DFT results

BNbV [P3m1, trigonal]; DFT (PBEsol); volume of the unit cell 38.34 Å³; number of atoms in the cell 3
ZrTiAg [P4/mmm]; r²SCAN-L; cell volume V 115.9 Å³; number of atoms in the cell 6
BaSi2 [P4332]; WC; cell volume (12 atoms) 299.0 Å³
CaMgO8Pt6 [Pm-3, cubic]; DFT (PBE); cell volume (16 atoms) 196.9 Å³
Fe5Zn3 [Cmmm, orthorhombic]; r2SCAN meta-GGA; conventional cell volume 197.4 Å³; number of formula units Z 2; volume per atom 12.34 Å³
KRbCdSiS4 [I222]; SevenNet-l3i5+D3(BJ) (machine-learned potential); cell volume V (16 atoms) 394.0 Å³
PSe2SnY4 [P2/m, monoclinic]; r²SCAN+rVV10; volume of the conventional unit cell (Z = 1) 201.0 Å³; volume per atom 25.12 Å³
Co3Li4NiO8 [R-3m, rhombohedral]; r2SCAN meta-GGA; unit-cell volume (hexagonal axes, Z = 3) 385.4 Å³
O7TiV2 [C2/c, monoclinic]; r²SCAN+U+rVV10; unit cell volume (40 atoms) 408.4 Å³
D022 Al3Ti [I4/mmm, tetragonal]; PET-OMATPES (a learned potential that was trained on r²SCAN), at its own relaxed structure and not DFT's; cell volume 125.2 Å³; number of formula units Z 2
As2CaMg2 [P-3m1, trigonal]; PBEsol+D3(BJ); unit cell volume 109.9 Å³; number of formula units Z 1
N3Y4 [R-3m, rhombohedral]; r2SCAN meta-GGA; unit cell volume (hexagonal axes, 21 atoms) 364.4 Å³
Bi2Rb [Fd-3m, cubic]; PET-OMat-S (machine-learned potential); unit-cell volume 912.2 Å³; number of formula units Z 8; volume per atom 38.01 Å³
ClH2La [C2/m, monoclinic]; BEEF-vdW; unit cell volume 291.3 Å³; number of atoms in the cell 16
In3GaTe2Se2 [P3m1]; PBE+D3(BJ); volume of the conventional unit cell 245.0 Å³; number of formula units Z 1
Nb2RhTa3 [P4/mmm, tetragonal]; DFT (PBEsol); unit-cell volume (Z = 1) 101.3 Å³; volume per atom 16.89 Å³